| Crystal | Space group | Case | Method | Remark | Result |
|---|---|---|---|---|---|
| TlAg(SO4)2 | C2/m, No. 12 | - | r2SCAN shifted to the HSE06 gap | - | refractive index at 589 nm (along b) 1.85; refractive index at 589 nm (at 43° from a) 1.85; refractive index at 589 nm (at 42° from c) 2.01 |
| V2Ga3 | C2/m | on the lattice of V2Al3 | PBEsol | without LO-TO splitting | highest zone-center phonon 279 cm-1 |
| YBiB15C11N15H26Te3 | P1, No. 1 | - | HSE06 with spin-orbit coupling | - | band gap with spin-orbit coupling in HSE06 0.39 eV; spin splitting at the valence edge in HSE06 0.000 meV; linear coefficient of the valence edge's spin splitting in HSE06 0.05 eV Å; share of Rashba's pattern in the valence edge's spins in HSE06 0.00 %; spin splitting at the conduction edge in HSE06 140 meV; linear coefficient of the conduction edge's spin splitting in HSE06 1.87 eV Å |
| HfZrMoTiO8 | P222 | +1.6% uniaxial strain along [010] | sX-LDA | - | magnetic moment 0.2 μB/atom |
| α-SrSiO3 | C2/c | +1.6% biaxial strain in the (100) plane | HSE06 | - | longest distance from O to its first shell of neighbours 1.672 Å; strain normal to the (100) plane -1.186 % |
| RbPb2UBr8 | P2/m, No. 10 | - | r2SCAN+U | - | electrons per atom (filled shells, U 5f) 3.2; band centre from the valence band top (filled shells, U 5f) -0.26 eV; electrons per atom (filled shells, Br 4p) 5.4; band centre from the valence band top (filled shells, Br 4p) -3.20 eV |
| Ta2VFe3 | R-3m, No. 166 | - | r2SCAN | doubtful | volume 14 Å³/atom |
| spinel manganese thiochromite | - | - | r2SCAN | - | density 3.70 g/cm³; energy above competing phases -26 meV/atom; cohesive energy 4.25 eV/atom |
| V12AuGe3 | Pmmm, No. 47 | - | r2SCAN | - | states at the Fermi level per eV per atom of its element (V 3d) 1.08; states at the Fermi level per eV per atom of its element (Au 5d) 0.17; states at the Fermi level per eV per atom of its element (Ge 4s) 0.013; states at the Fermi level per eV per atom of its element (Ge 4p) 0.15 |
| rock-salt LuBi | Fm-3m | electrons | r2SCAN+SOC | The undoped crystal's own electrons and holes change the coefficient by 10 μV/K or more up to 10²¹ per cm³ at 300 K, up to 10²¹ at 600 K and up to 10²¹ at 900 K, and the second set's often at heavier doping and lower temperature too. Those values hang on the overlap, and on giving electrons and holes the same relaxation time. r2SCAN can close a real gap. HSE06 gives these bands no gap | Seebeck coefficient at 900 K (doping 1e+18 per cm³) -18 μV/K; Seebeck coefficient at 900 K (doping 1e+19 per cm³) -18 μV/K; Seebeck coefficient at 900 K (doping 1e+20 per cm³) -19 μV/K; Seebeck coefficient at 900 K (doping 1e+21 per cm³) -24 μV/K |
| CoNi5Al | I4mm, No. 107 | at the lattice parameters of CoCu5Al | PBEsol | - | mean distance to the nearest neighbour 2.504 Å; mean distance from the Ni site to its 12 nearest neighbours 2.548 Å |
| Ruddlesden-Popper Sr2HfO4 | I4/mmm | Dy on Sr's site, in the growth that favours it most | r2SCAN with HSE06 band edges | The perfect crystal gains by a distortion that a defect or a carrier set off in another calculation, so it is probably unstable at 0 K, and these numbers are for the undistorted form | formation energy with Fermi level at valence band top (charge +1) -3.32 eV |
| CsNiO2 | P6/mmm, No. 191 | - | r2SCAN+U | - | computed least direct gap 1.48 eV; computed band gap with spin-orbit coupling 1.43 eV |
| SrZn2F6 | C2/m, No. 12 | - | r2SCAN | - | bulk modulus 64 GPa |
| C4H10N4O2 | P-1, No. 2 | pressure: 4 GPa | r2SCAN0 | - | computed band gap 7.4 eV |
| Hf10NiSnSb4 | I422 | 119Sn Mössbauer spectrum | r2SCAN | - | isomer shift against CaSnO3 or SnO2 (Sn) 1.55 mm/s; quadrupole splitting (Sn) -0.66 mm/s; field gradient Vzz (Sn) 7.93 ×10²¹ V/m²; field gradient's asymmetry (Sn) 0.00 |
| Cu2Cd0.25Zn0.75GeS4 | Pmn21, No. 31 | random mixed crystal | r2SCAN | - | volume 19 Å³/atom |
| MgTe/Cd0.4375Mg0.5625Te on Cd0.125Mg0.875Te(110) | - | - | HSE06+SOC | - | electron barrier from the first layer into the second -0.467 eV; hole barrier from the first layer into the second -0.345 eV; computed first layer's gap 2.993 eV; computed second layer's gap 2.181 eV |
| amorphous Al50Y28Sc13La9 oxide | - | - | r2SCAN+rVV10 | a learned potential made the glass; this method failed its lab check; its conductivities tend to be low | Allen-Feldman thermal conductivity (100 K) 0.450 W/(m K); Allen-Feldman thermal conductivity (150 K) 0.653 W/(m K); Allen-Feldman thermal conductivity (200 K) 0.800 W/(m K); Allen-Feldman thermal conductivity (250 K) 0.904 W/(m K); Allen-Feldman thermal conductivity (400 K) 1.07 W/(m K); Allen-Feldman thermal conductivity (500 K) 1.13 W/(m K) |
| V6GaIr | F4132 | 2 + 2 superlattice | PBEsol | - | formation energy -0.4 eV/atom |
| NiAl3O6 | P1, No. 1 | j: 0.1, double counting: following, bands: r2scan, kelvin: 600 | r2SCAN+DMFT at 600 K with J = 0.1 eV | - | magnetic ions' share of the states at the poorer edge of the gap by DMFT, taken as 0 if there is no gap or a wide band sets it 52 % |
| Cr2XeF10 | P-1, No. 2 | - | r2SCAN+U+rVV10 shifted to the HSE06 gap | - | computed onset above band gap 0.16 eV; onset of direct absorption at 10 per μm 5.05 eV; direct absorption at 589 nm 0.00 per μm; efficiency of an ideal solar cell 0.5 μm thick by direct absorption 5.0 % |
| Ga2GeO5 | Pnnm | - | Boltzmann equation in r2SCAN | - | share of the lattice thermal conductivity that is tunnelling between modes at 300 K by the Boltzmann equation in r2SCAN 18.00 %; ratio of the best direction's lattice thermal conductivity to the worst's at 300 K by the Boltzmann equation in r2SCAN 1.45; lattice thermal conductivity in its worst direction at 300 K by the Boltzmann equation in r2SCAN 2.51 W/(m K); mean width of the phonons, as a share of their frequency, at 300 K by the Boltzmann equation in r2SCAN 3.40 %; mean lattice thermal conductivity in r2SCAN at 300 K 3.19 W/(m K) |
| Zr3Co3Zn2Hg | Amm2, No. 38 | - | PBEsol | - | computed band gap 0.0 eV |